Computed values

Calculations on CuCdGaS3 (Cm) (T/K = 300) with DFT (r2SCAN) yield a κph ∥ a of 5.7 W/(m K), a lattice thermal conductivity along the b axis of 7.2 W/(m K) and a lattice thermal conductivity along the c axis of 5.5 W/(m K).

With DFT (r2SCAN), we obtain for MgIn2(BO3)2 (P-1) (T/K = 300) a median heat-carrier speed in the most thermally conductive direction of 2.1 km s⁻¹ and a median lifetime of the phonons responsible for heat conduction along the easiest heat-flow direction of 6.4 ps.

With r2SCAN+U, we obtain for Sr3Ta2MoO9 (P-3m1) (remark: has imaginary modes) a most imaginary phonon frequency of -128 cm-1.

With DFT (r2SCAN), we obtain for Mg3TaN3 (Cmcm) (-2% biaxial strain in the (100) plane) a softest optical mode frequency at q = 0 (negative if unstable) of 14.69 cm-1.

Calculations on Bi2O2Se (I4/mmm) (ε_biax = -3% in the (110) plane) with B1WC yield a theoretical smallest direct gap of 2.298 eV, an energy difference ΔE with respect to the unstrained lattice of 21.77 meV per atom and an average in-plane stress (tensile positive) of -6.649 GPa.

With r2SCAN+rVV10 with HSE06 band edges, we obtain for IrO2(100) deposited on Sr2Ta2O7(010) (remark: this method failed a lab check: a barrier's change between two metals on one substrate) an n-SBH of 1.73 eV and a p-SBH of 2.63 eV.

With MACE-MPA-0 (machine-learned potential), we obtain for Ta2PtPd (Amm2) a softest optical mode frequency at q = 0 (negative if unstable) of 59.32 cm-1.

Calculations on ScZrMo4 (F-43m) with DFT (r2SCAN) yield a crystallographic density Dx of 7.93 g cm⁻³, an energy above the convex hull of competing phases of 3 meV per atom, a cohesive energy of the solid of 5.42 eV per atom and a DOS at the Fermi level of 0.73 per eV per atom.

Calculations on Bi25O38 (P1) with DFT (r2SCAN) yield a conduction-band effective mass of 26.00 mₑ.

With OFR2, we obtain for Ni6InSn (P-6m2) (remark: doubtful: it includes the strain energy of another functional's geometry) a formation energy per atom of -0.13 eV per atom.

With r2SCAN+rVV10, we obtain for the Mo(110)–PtTe2 monolayer interface an ideal work of separation (unrelaxed) of 1.99 J m⁻², a height of the monolayer above the substrate surface of 2.49 angstrom, a work function Φ of the contact of 4.77 eV and a VL shift on addition of the two-dimensional layer of -0.0907 eV.

Calculations on a (010) slab of HgZn2Se3 (Cc) (d_slab = 6.2 Å) with r2SCAN+rVV10 yield a surface electron affinity of 4.07 eV.

With hybrid DFT (HSE06), we obtain for K2BaNpF8 (I-4m2) a theoretical minimum direct band gap of 4.15 eV.

Calculations on Mg19Zn8N18 (P31m) with DFT (r2SCAN) yield a crystallographic density Dx of 3.75 g cm⁻³, an energy above the convex hull of competing phases of 30 meV per atom and a cohesive energy of the solid of 3.57 eV per atom.

Calculations on Sc2ZrNiCu2Al3 (Amm2) with PBEsol+DMFT yield a largest local d moment surviving at long times in the paramagnet of 0.028 μ_B, a largest instantaneous d-shell magnetic moment of 0.970 μ_B and a quasiparticle mass enhancement of 1.020.

With MACE-MPA-0 (machine-learned potential), we obtain for ordered ZnS0.4Se0.6 (Imm2) (ε = +2.4% along [010], all other strain components zero) an energy difference ΔE with respect to the unstrained lattice of 4.141 meV per atom and a uniaxial stress (tension positive) of 2.424 GPa.

With DFT (r2SCAN), we obtain for MnPd6Cu2 (C2/m) a plasma frequency of 4.00 eV, a Fermi velocity vF (rms) of 3.68 ×10⁵ m/s, a ρ·λ of 13.3 ×10⁻¹⁶ Ω m², an ωp,min of 3.43 eV, a ħω_p (max) of 4.34 eV and a product of resistivity and electron mean free path along the most favourable axis of 11.6 ×10⁻¹⁶ Ω m².

With DFT (r2SCAN), we obtain for Sr4Zn3Ga (Pmm2) a bulk modulus of 28 GPa.

With r2SCAN's bands fitted to HSE06's (without spin-orbit coupling), we obtain for Rb2LiSb (P63/mmc) (temperature: 600, bands: hse06, carriers: holes, doping: 19) a HSE06 band gap of the band structure used of 1.27 eV.

Calculations on the Gd2BiO2(001)/Bi2Al4O9(001) interface with r2SCAN+rVV10 (remark: this method failed a lab check: work of separation) yield a work of separation per unit area of 1.82 J m⁻².

Calculations on Zr5Bi (P-62m) with DFT (r2SCAN) yield a g(EF) of 1.10 per eV per atom.

Calculations on Ag9Al2Sn (P4/mmm) with DFT (r2SCAN) yield a Fermi-level density of states g(EF) in the presence of SOC of 0.30 per eV per atom.

With DFT (r2SCAN), we obtain for Fe4PdAl5 (P4/mmm) a largest local spin moment inside an integration sphere of 2.21 μ_B.

Calculations on the Cl_O defect in Ag2GeO3 (P212121) (lattice site 4a (0.15 0.92 0.96), host decomposition products as atomic reservoirs) with r2SCAN with HSE06 band edges (remark: further charges may be stable) yield a formation energy in the 0 charge state with the Fermi level at the valence band maximum of 2.40 eV.